Simulation summary

1. potassium silver gold sulfide K₂AgAuS₂ (Amm2): DFT (LDA) (remark: doubtful) volume of the conventional unit cell 277.8 Å³, number of formula units Z 2, volume per atom 23.15 Å³
2. silver niobium oxide AgNbO₃ (Ima2): DFT-r2SCAN unit cell volume 245.2 Å³, number of atoms in the cell 20
3. intermetallic FeCoPd (Imm2): PET-OMat-S (machine-learned potential) conventional cell volume 71.83 Å³, number of formula units Z 2
4. cadmium palladium neptunium oxide CdPdNpO₆ (P-31c): DFT-r2SCAN unit cell volume (18 atoms) 236.7 Å³
5. K₃SbCl₇ (Cm): r2SCAN+rVV10 unit-cell volume 658.2 Å³, number of formula units Z 2, volume per atom 29.92 Å³
6. ScB3N4 (Cm): DFT-PBE unit cell volume 279.3 Å³, number of atoms in the cell 32
7. Ca₂GeO₄ (Fddd): PET-OMat-S (machine-learned potential) unit-cell volume 807.9 Å³, number of atoms in the cell 56
8. titanium niobium tantalum carbide Ti₂NbTa₂C₅ (R3m): DFT-r2SCAN cell volume (hexagonal axes, Z = 3) 324.2 Å³
9. RhGa3 (Pm-3m): DFT (LDA) cell volume V 57.47 Å³, number of formula units Z 1, volume per atom 14.37 Å³
10. niobium titanium silicide NbTiSi₂ (Pmn2₁): DFT-PBEsol unit cell volume (8 atoms) 118.3 Å³
11. intermetallic RhPt₂Zn (I4/mmm): DFT-r2SCAN cell volume 115.9 Å³, number of formula units Z 2
12. uranium arsenide UAs₂ (Cmmm): DFT-HSE06 cell volume V (Z = 4) 305.3 Å³, volume per atom 25.44 Å³